Within HSE06, Ag₂ScO₄ in C2/c, no. 15 is found to have a magnitude of the largest Ag magnetic moment within atomic spheres of 0.44 μ_B and a magnitude of the largest O magnetic moment within atomic spheres of 0.15 μ_B. NaFeW₂O₈ in P2/c, no. 13 was studied in r²SCAN+U, where its size of the spin moment per iron atom with spin-orbit interaction included equals 3.96 μ_B. Sc2Rh3Pb2 in I4/mmm was studied in r²SCAN, where its mean atomic volume equals 19.6 Å^3/atom. Cu3Au-type VPt₃ ([111] axis strained uniaxially by -2%) was studied in r²SCAN (remark: doubtful), where its net spin moment equals 0.33 μ_B/atom. As measured, unstrained VPt3 (Cu3Au type, Pm-3m) has a saturation moment per atom of 0.0253 μB (atomically ordered). Within PET-OMAD-S (machine-learned potential), SrCaAuAs in F-43m, no. 216 is found to have a longitudinal acoustic velocity (polycrystalline average) of 3.539 km/s, a polycrystalline transverse sound velocity of 1.975 km/s and a Θ_D (elastic) of 224.8 K. Within r²SCAN+U, MnSb₂O₆Se in C2/c, no. 15 is found to have a mean atomic volume of 15.1 Å^3/atom. chalcopyrite CuGaTe2 in I-42d was studied in PBEsol+U, where its highest Γ-point phonon frequency of the simulation cell equals 206.8 1/cm. Within r²SCAN, Co₃Ni in P2₁/m, no. 11 is found to have a Co 3d PDOS per atom integrated over occupied states of 7.8, a Co 3d-band center vs. E_F (occupied states) of -2.76 eV, a Ni 3d PDOS per atom integrated over occupied states of 8.8 and a Ni 3d-band center vs. E_F (occupied states) of -2.42 eV. Within r²SCAN, Fe₃Zn in Pm-3m, no. 221 is found to have a net spin moment of 1.95 μ_B/atom. Within DD-r²SCANH, cubic Cs2NaAlF6 in Fm-3m is found to have a calculated minimum direct band gap of 12.58 eV. Within r²SCAN, Ba₂PbB₆O₁₂ in R-3c, no. 167 is found to have an rms thermal displacement of O atoms parallel to c at 298 K of 0.183 angstrom and a root-mean-square displacement of oxygen perpendicular to the c axis at 298 K of 0.100 angstrom. LaNiIn₃ in I4mm, no. 107 was studied in r²SCAN, where its ρλ product along the least favorable axis equals 15.4 ×10⁻¹⁶ Ω m².